- monoclinic As2Se3 (P2_1/c), hydrogen interstitial (H(i)): r2SCAN+rVV10, against HSE06's band edges depth of the defect's deepest level from the nearer band edge 0.94 eV, defect donor level below the conduction band edge 0.94 eV, acceptor level of interstitial hydrogen above the valence-band maximum 1.06 eV
- CsCl-type BrTl (Pm-3m), substitutional selenium on the bromine site (SeBr): r2SCAN+rVV10, against HSE06's band edges depth of the defect's deepest level from the nearer band edge 0.79 eV, E_A − E_V 0.79 eV
- Pd3P2S8 (P-3m1), interstitial H: r2SCAN+rVV10, against HSE06's band edges depth of the defect's deepest level from the nearer band edge 0.79 eV, defect donor level below the conduction band edge 0.79 eV, acceptor level of interstitial hydrogen above the valence-band maximum 1.81 eV
- Sb2O3 (Pccn), interstitial H: r2SCAN, against HSE06's band edges depth of the defect's deepest level from the nearer band edge 0.96 eV, defect donor level below the conduction band edge 0.96 eV, acceptor level of interstitial hydrogen above the valence-band maximum 2.23 eV